We ran r2SCAN+rVV10 on La3FeBi (R3m) and found that its principal EFG component Vzz at the Bi site is 2.16 ×10²¹ V/m², its EFG asymmetry parameter η at the Bi site is 0.00, its Bi quadrupolar coupling magnitude is 22.1 MHz and its highest Bi NQR frequency is 3.68 MHz.

We ran DFT-r2SCAN on Ta2Nb3Fe (Cmmm, no. 65) and found that its dNN(Ta–Fe) is 2.68 Å and its shortest Nb–Nb distance is 2.72 Å.

We ran DFT-r2SCAN on SrCuO2(O2) (P-1, no. 2) and found that its Sr root mean square displacement (1D RMSD) at 298 K is 0.098 Å, its Cu root mean square displacement (1D RMSD) at 298 K is 0.092 Å and its O root mean square displacement (1D RMSD) at 298 K is 0.113 Å.

When Pnma PtSi(100) on Pnma MoO3(100) is calculated with r2SCAN+rVV10 (remark: this method failed a lab check: work of separation), the interface separation energy is 1.24 J m-2.

When Zr2Si (P-62m) is calculated with HSEsol, the calculated VBM–CBM gap is 0.00 eV. Measurements on Zr2Si (tetragonal, I4/mcm) find a band gap of 0 eV (metallic, no gap).

When Na2ZnSi3O8 (P21, no. 4) is calculated with DFT-r2SCAN, the electron Fröhlich parameter αe is 2.97, the electron-polaron binding energy Eb is 170 meV, the electron polaron mass is 0.89 m_0, the Fröhlich polaron coupling constant for holes is 10.7 and the mean energy of the longitudinal polar phonons is 55 meV.

We ran HSE06+BSE on Mg3MoN4 (Pmn21, no. 31) (+0.75% biaxial strain in the (010) plane) and found that its Eb (lowest direct exciton) is 0.865 eV, its energy of the first bright exciton is 3.811 eV and its index of refraction n at a wavelength of 589 nm accounting for electron-hole attraction is 2.426.

When CmSI (R-3m, no. 166) is calculated with r2SCAN+rVV10, the hull distance is 0.0 meV/atom, the cohesive energy per atom is 4.85 eV atom⁻¹, the theoretical density is 6.91 g cm⁻³, the M_tot is 0.00 μB per formula unit and the formation enthalpy with spin-orbit coupling is -1.930 eV atom⁻¹.